## La2MnO4 (Cmce), double counting: following, kelvin: 600
PBEsol+DMFT at 600 K results
magnetic-ion share of the DMFT DOS at the gap edge where that share is smaller (0 if gapless or if a wide band sets the gap): 1 %

## Sc2Fe3Co (R-3m, No. 166), double counting: fixed, kelvin: 600
PBEsol+DMFT at 600 K with a fixed double counting results
magnetic-ion share of the DMFT DOS at the gap edge where that share is smaller (0 if gapless or if a wide band sets the gap): 0.0 %

## AlCr(BO3)2 (R-3), double counting: following, kelvin: 600
PBEsol+DMFT at 600 K results
magnetic-ion share of the DMFT DOS at the gap edge where that share is smaller (0 if gapless or if a wide band sets the gap): 79 %
DMFT average long-lived local moment per Cr atom: 3.0 μB

## YMn3CoB (P6/mmm, No. 191), double counting: fixed, kelvin: 600
PBEsol+DMFT at 600 K with a fixed double counting results
magnetic-ion share of the DMFT DOS at the gap edge where that share is smaller (0 if gapless or if a wide band sets the gap): 0.0 %

## MnTcO3 (R3c), double counting: following, kelvin: 600
PBEsol+DMFT at 600 K results
magnetic-ion share of the DMFT DOS at the gap edge where that share is smaller (0 if gapless or if a wide band sets the gap): 65 %

## cubic LaMn7O12, double counting: following, kelvin: 600
PBEsol+DMFT at 600 K results
magnetic-ion share of the DMFT DOS at the gap edge where that share is smaller (0 if gapless or if a wide band sets the gap): 0.0 %
DMFT average long-lived local moment per Mn atom: 3.9 μB

## Cs2Ti2Sb2O (C2/m, No. 12), double counting: fixed, kelvin: 600
PBEsol+DMFT at 600 K with a fixed double counting results
magnetic-ion share of the DMFT DOS at the gap edge where that share is smaller (0 if gapless or if a wide band sets the gap): 0.0 %

## LiMn6Bi6 (P-62m, No. 189), double counting: fixed, kelvin: 600
PBEsol+DMFT at 600 K with a fixed double counting results
magnetic-ion share of the DMFT DOS at the gap edge where that share is smaller (0 if gapless or if a wide band sets the gap): 0.0 %

## YNi2O4 (I41/a, No. 88), double counting: fixed, kelvin: 600
PBEsol+DMFT at 600 K with a fixed double counting results
magnetic-ion share of the DMFT DOS at the gap edge where that share is smaller (0 if gapless or if a wide band sets the gap): 0.0 %

## LaFeBr (P-3m1, No. 164), j: 0.5, double counting: following, kelvin: 600
PBEsol+DMFT at 600 K with J = 0.5 eV results
magnetic-ion share of the DMFT DOS at the gap edge where that share is smaller (0 if gapless or if a wide band sets the gap): 0.0 %

## Nb2CrB6 (P6/mmm, No. 191), double counting: fixed, kelvin: 600
PBEsol+DMFT at 600 K with a fixed double counting results
magnetic-ion share of the DMFT DOS at the gap edge where that share is smaller (0 if gapless or if a wide band sets the gap): 0.0 %

## MnCoIrGe (F-43m, No. 216), double counting: fixed, kelvin: 1200
PBEsol+DMFT at 1200 K with a fixed double counting results
magnetic-ion share of the DMFT DOS at the gap edge where that share is smaller (0 if gapless or if a wide band sets the gap): 0.0 %